First-principles data

## Mg₄Te₃S (Cm, #8)
PET-OMAD-S (machine-learned potential) results
unit cell volume: 483.9 Å³
number of atoms in the cell: 16

## Si₃C₅ (Cm, #8)
LDA results
unit cell volume (Z = 2): 177.7 Å³

## Cs2HfCl6 (Fm-3m)
HSE06+D3 results
unit cell volume (36 atoms): 1086 Å³

## HfGeSi2O8 (Pm)
GGA-PBEsol results
unit cell volume (Z = 1): 112.1 Å³

## CuPN₂ (I4̄2d, #122)
r²SCAN+rVV10 results
unit cell volume: 152.0 Å³
number of formula units Z: 4

## stannic fluoride (I4/mmm, #139)
PET-MAD-S 1.6+D3(BJ) (machine-learned potential) results
unit cell volume: 129.9 Å³
number of atoms in the cell: 10
volume per atom: 12.99 Å³

## CoAl₅ (P2/m, #10)
PET-OMat-S (machine-learned potential) results
unit cell volume: 88.10 Å³
number of formula units Z: 1

## Cu₄Mg₃MoO₈ (R3̄m, #166)
r²SCAN+U results
unit cell volume (hexagonal axes, Z = 3): 555.8 Å³

## Rb2Ba2As (R-3m)
optB86b-vdW results
unit cell volume (hexagonal axes, Z = 3): 925.3 Å³

## Ca6IrO (P-31m)
r²SCAN+rVV10 results
unit cell volume: 251.9 Å³
number of atoms in the cell: 8
volume per atom: 31.49 Å³

## TlAg₂CuTe₂ (C2/m, #12)
r²SCAN+rVV10 results
unit cell volume (24 atoms): 607.0 Å³

## Nb₂Se₅ (I4/mmm, #139)
RPBE results
unit cell volume: 586.2 Å³
number of formula units Z: 2
volume per atom: 41.87 Å³

## Ba2LuNbO6 (Fm-3m)
r²SCAN results
unit cell volume (Z = 4): 587.5 Å³

## Tl₄AgGaTe₄ (I222, #23)
r²SCAN results
unit cell volume: 695.8 Å³
number of formula units Z: 2
volume per atom: 34.79 Å³

## CH₃Br (P2₁/c, #14)
PBEsol+D3(BJ) results
unit cell volume (20 atoms): 249.9 Å³

## aluminium tungstate (Pbcn, #60)
r²SCAN results
unit cell volume: 1048 Å³
number of formula units Z: 4

## Mn2AuZn (P4/mmm)
CHGNet 0.3.0 (machine-learned potential) results
unit cell volume: 62.98 Å³
number of atoms in the cell: 4
volume per atom: 15.74 Å³

## V₂Pt₃Se₅Te₅ (Cm, #8)
r²SCAN+D3(BJ) results
unit cell volume: 693.5 Å³
number of atoms in the cell: 30

## TlY(CO₃)₂ (C2/c, #15)
r²SCAN results
unit cell volume: 539.2 Å³
number of formula units Z: 4
volume per atom: 13.48 Å³

## Ta₆AgAu₃ (Amm2, #38)
SOGGA results
unit cell volume (Z = 2): 341.1 Å³

## MgThBr₆ (P3̄1m, #162)
rVV10 results
unit cell volume (Z = 1): 271.7 Å³

## Au2HfAl (Fm-3m)
HSE06+D3 results
unit cell volume (16 atoms): 272.8 Å³

## BiSbSeTe₂ (Cm, #8)
PET-MAD-S 1.6+D3(BJ) (machine-learned potential) results
unit cell volume: 636.9 Å³
number of formula units Z: 4

## Ti₃Ni₂Au₃ (P6̄2m, #189)
r²SCAN results
unit cell volume: 121.6 Å³
number of atoms in the cell: 8